LiTlMg<sub>2</sub>Te<sub>3</sub> [P3m1]
functional: r2SCAN+rVV10
formation energy per atom: -0.89 eV per atom

CaZrN2 [R-3m]
functional: r2SCAN, at 300 K with vibrations
mean atomic volume at T = 300 K (r²SCAN, lattice vibrations included): 13.44 Å³ per atom

Na<sub>2</sub>InO<sub>2</sub>F [Pmmn]
functional: DFT-r2SCAN
volume: 12.2 Å³ per atom

Cs2HgPdF6 [I4/mmm], no spin
functional: DFT-r2SCAN
density ρ: 5.89 g/cm^3
cohesive energy E<sub>c</sub>: 3.28 eV per atom

Ga<sub>3</sub>Po<sub>2</sub>Br<sub>5</sub> [P1]
functional: r2SCAN+rVV10
electron Fröhlich coupling constant α: 1.52
Fröhlich polaron binding energy for electrons: 25.4 meV
ε<sub>static</sub> (polaron model input): 8.6
average LO phonon energy: 16 meV

Ba<sub>2</sub>PdRhN<sub>2</sub> [Pmmm]
functional: DFT-r2SCAN
electron-phonon resistivity at 300 K: 7.5 uOhm cm

Zn<sub>2</sub>SeS [P-4m2]
functional: DFT-PBEsol
K<sub>0</sub>: 72 GPa

HfRuBe2 [Cmcm]
functional: DFT-r2SCAN
net magnetization: 0.00 μ_B/atom